{"formula": "AuCuInGaSe4", "sg": "I-4", "xc": "DFT (PBEsol)", "unit cell volume (Z = 2) [Å³]": 385.3}
{"formula": "Al7Te10", "sg": "R32", "xc": "r2SCAN+rVV10", "unit cell volume (hexagonal axes) [Å³]": 3279, "number of formula units Z": 6}